Crystal; Space group; Method; Remark; Result
Sc3Co2Ag3; P-62m; LDA; -; "volume of the unit cell (Z = 1) 127.2 Å³; volume per atom 15.90 Å³"
cubic PtSi; No. 198; PET-MAD-S 1.6 (machine-learned potential); -; "unit cell volume 119.6 Å³; number of atoms in the cell 8; volume per atom 14.94 Å³"
Hg2ZnSe3; P3m1; MACE-MPA-0 (machine-learned potential); -; unit cell volume (12 atoms) 341.2 Å³
ScAuS2; R3m; PBEsol; -; "unit-cell volume (hexagonal axes) 237.5 Å³; number of atoms in the cell 12"
PdBiAs; P213; r²SCAN+rVV10; -; "unit cell volume 259.1 Å³; number of atoms in the cell 12"
orthorhombic Cd₄SeTe₃; No. 25; Stillinger-Weber (force field); -; "unit cell volume 258.5 Å³; number of atoms in the cell 8"
PtNi2Cu3; R-3m; r2SCAN; -; "conventional cell volume (hexagonal axes) 428.5 Å³; number of formula units Z 6"
GeHfO3; Amm2; PBEsol; -; "unit cell volume 138.1 Å³; number of atoms in the cell 10"
monoclinic AlCa₂Ir₂Sn₃; No. 8; r2SCAN; -; "conventional cell volume (16 atoms) 345.4 Å³; volume per atom 21.59 Å³"
cubic NiSi₂; No. 225; PBE; -; volume of the unit cell (Z = 4) 161.3 Å³
rhombohedral GeSi₄; No. 160; GFN1-xTB (tight binding); -; "cell volume V (hexagonal axes) 672.1 Å³; number of formula units Z 6"
rhombohedral Bi₃Rb₃Se₈U; No. 166; r²SCAN+rVV10; -; "conventional cell volume (hexagonal axes) 1503 Å³; number of formula units Z 3"
tetragonal Al₃In₃Mn₂Ru₄; No. 139; HISS; -; "unit cell volume 376.6 Å³; number of formula units Z 2; volume per atom 15.69 Å³"
tetragonal AlCuV₂; No. 139; MS-B86bl; -; volume of the conventional unit cell (8 atoms) 105.2 Å³
rhombohedral NiSi₂TiV₂; No. 166; PET-OMat-S (machine-learned potential); -; "unit-cell volume (hexagonal axes) 280.7 Å³; number of formula units Z 3"
MgB2O4; C2/c; r2SCAN; -; conventional cell volume (56 atoms) 508.5 Å³
trigonal S₂Th; No. 164; r²SCAN+rVV10; -; "cell volume 89.43 Å³; number of atoms in the cell 3; volume per atom 29.81 Å³"
monoclinic PSb₃Sn₂Zn₂; No. 5; r²SCAN+rVV10; -; volume of the unit cell (16 atoms) 458.1 Å³
Cd2RuZn3; R-3m; optPBE-vdW; -; conventional cell volume (hexagonal axes, 18 atoms) 304.5 Å³
monoclinic Bi₂Ga₂In₃; No. 12; OFR2; doubtful: it relaxed to a cell whose proportions differ from the given one's by over 8%; "volume of the unit cell 381.0 Å³; number of atoms in the cell 14; volume per atom 27.21 Å³"
Rb2Y8Se9; R-3m; r2SCAN; -; "unit-cell volume (hexagonal axes) 1566 Å³; number of atoms in the cell 57"
orthorhombic B₃C₂₁Na₄; No. 38; r2SCAN; -; unit-cell volume (Z = 2) 601.4 Å³
TiGa12; Im-3; BEEF-vdW; -; "volume of the conventional unit cell (26 atoms) 474.5 Å³; volume per atom 18.25 Å³"
Tl3MnPa2S6; C2/m; r²SCAN+rVV10; -; volume of the conventional unit cell (Z = 2) 598.3 Å³
monoclinic O₃Pb₂; No. 14; optB86b-vdW; -; "volume of the conventional unit cell 314.6 Å³; number of formula units Z 4; volume per atom 15.73 Å³"
tetragonal As₄Cd₂PbSn; No. 121; PBEsol; -; "unit cell volume 459.0 Å³; number of atoms in the cell 16"
trigonal AsGa₃InSb₃; No. 156; PBEsol; -; "volume of the conventional unit cell 228.4 Å³; number of formula units Z 1"
orthorhombic BaCuLaS₃; No. 63; r²SCAN+rVV10; -; "volume of the conventional unit cell 595.0 Å³; number of formula units Z 4"
triclinic MnO₆SSr; No. 2; r²SCAN+U; -; "conventional cell volume 905.0 Å³; number of formula units Z 8"
Rb4Hf5O12; R-3; r²SCAN+rVV10; -; volume of the conventional unit cell (hexagonal axes, 63 atoms) 1006 Å³
Ba2GaSbO6; P4/mmm; SevenNet-l3i5 (machine-learned potential); -; "cell volume 138.6 Å³; number of atoms in the cell 10"
rock-salt PbTe; Fm-3m; PBEsol; -; "unit cell volume 267.5 Å³; number of formula units Z 4"